Simulation summary

Compound, Space group, Method, Bulk modulus B [GPa]
Ga₂Au₂SeS₃, C2, DFT-r2SCAN, 31.7